{"compound": "ordered Al0.5In0.125Ga0.375N", "space_group": "Cm", "method": "SevenNet-l3i5+D3(BJ) (machine-learned potential)", "volume of the conventional unit cell [Å³]": 365.2, "number of atoms in the cell": 32, "volume per atom [Å³]": 11.41}
{"compound": "Nb2VC3", "space_group": "Immm", "method": "DFT (PBE)", "volume of the conventional unit cell [Å³]": 128.6, "number of atoms in the cell": 12}
{"compound": "Y3InN4", "space_group": "Pm-3m", "method": "r2SCAN meta-GGA", "volume of the conventional unit cell (Z = 1) [Å³]": 114.0, "volume per atom [Å³]": 14.25}
{"compound": "Ca2NH", "space_group": "P-3m1", "method": "DFT (PBE)", "volume of the conventional unit cell (4 atoms) [Å³]": 65.86}
{"compound": "Sc2O2(SeO3)", "space_group": "P21/c", "method": "r2SCAN meta-GGA", "volume of the conventional unit cell [Å³]": 430.1, "number of formula units Z": 4}
{"compound": "diamond cubic Si", "space_group": "Fd-3m", "method": "LAK", "volume of the conventional unit cell (8 atoms) [Å³]": 163.0}
{"compound": "Sr3Ta2TiO9", "space_group": "P-3m1", "method": "DFT-LDA", "volume of the conventional unit cell [Å³]": 184.3, "number of formula units Z": 1}
{"compound": "gamma TiAl", "method": "EAM (force field)", "volume of the conventional unit cell [Å³]": 33.46, "number of formula units Z": 1}
{"compound": "Hf2NbCN2", "space_group": "P-3m1", "method": "DFT (PBE)", "volume of the conventional unit cell (6 atoms) [Å³]": 69.90, "volume per atom [Å³]": 11.65}
{"compound": "Au5InSi", "space_group": "P4/mmm", "method": "r2SCAN meta-GGA", "volume of the conventional unit cell (7 atoms) [Å³]": 126.9}
{"compound": "CdZn3S3Se", "space_group": "P3m1", "method": "Stillinger-Weber (force field)", "volume of the conventional unit cell [Å³]": 172.9, "number of formula units Z": 1, "volume per atom [Å³]": 21.61}
{"compound": "CrRu3Si4", "space_group": "R3", "method": "PET-OMat-S (machine-learned potential)", "volume of the conventional unit cell (hexagonal axes, Z = 3) [Å³]": 313.2}
{"compound": "HfTaVC2", "space_group": "R3m", "method": "r2SCAN meta-GGA", "volume of the conventional unit cell (hexagonal axes, Z = 3) [Å³]": 187.3, "volume per atom [Å³]": 12.49}
{"compound": "SrTcRhSi2", "space_group": "I-4m2", "method": "DFT (PBEsol)", "volume of the conventional unit cell [Å³]": 179.4, "number of atoms in the cell": 10}
{"compound": "L12 ScIn3", "space_group": "Pm-3m", "method": "DFT (PBEsol)", "volume of the conventional unit cell (4 atoms) [Å³]": 87.48, "volume per atom [Å³]": 21.87}
{"compound": "HfIrGa", "space_group": "F-43m", "method": "vdW-DF2", "volume of the conventional unit cell (Z = 4) [Å³]": 253.5}
{"compound": "Pb3Zn2S2Te3", "space_group": "Cm", "method": "DFT (PBEsol)", "volume of the conventional unit cell [Å³]": 591.3, "number of formula units Z": 2, "volume per atom [Å³]": 29.57}
{"compound": "In2Sb2Se3Te3", "space_group": "Imm2", "method": "PET-MAD-S 1.6 (machine-learned potential)", "volume of the conventional unit cell (20 atoms) [Å³]": 569.7, "volume per atom [Å³]": 28.49}
{"compound": "Te3Se5", "space_group": "Pm-3m", "method": "LAK", "volume of the conventional unit cell [Å³]": 217.5, "number of atoms in the cell": 8}
{"compound": "Sc4TiIr5", "space_group": "P4/mmm", "method": "r2SCAN meta-GGA", "volume of the conventional unit cell (10 atoms) [Å³]": 162.7, "volume per atom [Å³]": 16.27}
{"compound": "Cd6SSe5", "space_group": "C2/m", "method": "DFT (PBEsol)", "volume of the conventional unit cell [Å³]": 524.1, "number of atoms in the cell": 24}
{"compound": "AlBNP", "space_group": "P3m1", "method": "DFT (PBEsol)", "volume of the conventional unit cell (4 atoms) [Å³]": 45.89}
{"compound": "ScFeGa", "space_group": "Amm2", "method": "r2SCAN meta-GGA", "volume of the conventional unit cell [Å³]": 379.9, "number of atoms in the cell": 24}
{"compound": "V2AuC", "space_group": "R-3m", "method": "r2SCAN meta-GGA", "volume of the conventional unit cell (hexagonal axes, Z = 3) [Å³]": 148.9}